Compound	Symmetry	observed	Functional	Remark	Result
monoclinic Ba2BiSbO6	-	-	HSE06	-	optical permittivity ε_opt 4.65; index of refraction 2.16; refractive index anisotropy (Δn) 0.024; sub-gap reflectivity R 0.134; α_e 20.6 Å³ per formula unit
K2Na4Co2O5	#136	-	HSE06	-	optical permittivity ε_opt 3.02; index of refraction 1.74; refractive index anisotropy (Δn) 0.028; sub-gap reflectivity R 0.072; α_e 19.6 Å³ per formula unit
LaYCrN4	#11	-	HSE06	-	optical permittivity ε_opt 6.45; index of refraction 2.54; refractive index anisotropy (Δn) 0.042; sub-gap reflectivity R 0.189; α_e 15.6 Å³ per formula unit
Cs4Fe2O5	#15	-	r2SCAN+U and HSE06	-	optical permittivity ε_opt 3.28; index of refraction 1.81; refractive index anisotropy (Δn) 0.147; sub-gap reflectivity R 0.083; α_e 25.7 Å³ per formula unit; frequency of the highest polar LO mode 735 cm⁻¹
Sr4Bi2O	#107	-	HSE06	-	optical permittivity ε_opt 8.01; index of refraction 2.83; refractive index anisotropy (Δn) 0.099; sub-gap reflectivity R 0.228; α_e 36.6 Å³ per formula unit
Cs2Pt3S4	#69	-	HSE06	-	optical permittivity ε_opt 5.49; index of refraction 2.34; refractive index anisotropy (Δn) 0.513; sub-gap reflectivity R 0.161; α_e 33.7 Å³ per formula unit
LaAsP4	#11	-	r2SCAN	-	optical permittivity ε_opt 11.3; ionic part of the relative permittivity 2.79; index of refraction 3.37; refractive index anisotropy (Δn) 0.272; sub-gap reflectivity R 0.294; α_e 25.6 Å³ per formula unit
InSb3Se6	#11	-	r2SCAN and r2SCAN+rVV10	-	optical permittivity ε_opt 12.7; ionic part of the relative permittivity 22.5; index of refraction 3.56; refractive index anisotropy (Δn) 0.646; sub-gap reflectivity R 0.315; α_e 52.3 Å³ per formula unit
Rb2Li2SiO4	#2	-	HSE06	-	optical permittivity ε_opt 2.56; index of refraction 1.60; refractive index anisotropy (Δn) 0.020; sub-gap reflectivity R 0.053; α_e 10.4 Å³ per formula unit
Y2Zr8O19	#115	Zr0.8Y0.2O1.9 (alloy, Fm-3m): refractive index 1.93 (film, visible range, approximate, packing density about 0.90, transmittance and reflectance fit)	r2SCAN	has imaginary modes	optical permittivity ε_opt 4.94; index of refraction 2.22; refractive index anisotropy (Δn) 0.081; sub-gap reflectivity R 0.144; α_e 46.3 Å³ per formula unit; frequency of the highest polar LO mode 704 cm⁻¹
AgCrSnS4	#74	-	HSE06	-	optical permittivity ε_opt 7.61; index of refraction 2.76; refractive index anisotropy (Δn) 0.031; sub-gap reflectivity R 0.219; α_e 23.6 Å³ per formula unit
ZnIn2SnF6	#148	-	r2SCAN	has imaginary modes	optical permittivity ε_opt 4.98; index of refraction 2.23; refractive index anisotropy (Δn) 0.704; sub-gap reflectivity R 0.145; α_e 21.8 Å³ per formula unit; frequency of the highest polar LO mode 367 cm⁻¹